Formula & Symmetry & System & Theory & Remark & Result \\
\hline
RaS$_{2}$ & C2/c & - & HISS & doubtful & harmonic average of the effective mass of holes over crystal directions 1.556 m_0 \\
Ca$_{6}$LaTe$_{8}$ & I4/mmm & neutral tellurium vacancy (5-fold site), 30 atoms per supercell & hybrid DFT (HSE06) & - & density of states within about 0.4 eV of the Fermi energy 0.000 states/eV per atom \\
MgAl2O4 spinel & Fd-3m & - & DFT (PBE) & - & calculated minimum direct energy gap 5.14 eV \\
Zr$_{6}$Ni$_{2}$N & C2/m & - & DFT (r2SCAN) & - & bulk elastic modulus 128 GPa \\
Sr2Ca4TeSe2S3 & C2 & - & DFT (r2SCAN) & - & mean separation ⟨d⟩ between selenium and its 6 closest neighbors 3.015 Å; mean separation ⟨d⟩ between sulfur and its 6 closest neighbors 2.968 Å \\
Ti$_{2}$PdSb$_{3}$ & P-4m2 & - & DFT (LDA) & - & volume per atom 19.3 Å³ per atom \\
PaCo$_{2}$Ni & P4/mmm & - & DFT (r2SCAN) & - & density of states at the Fermi energy including spin-orbit interaction 0.58 per eV per atom \\
V$_{2}$Mo$_{2}$O$_{11}$ & R-3m & - & r²SCAN+rVV10 & - & hole effective mass m$_{h}$* in the (001) plane 2.3 m_0; hole mass parallel to the c-axis 15 m_0 \\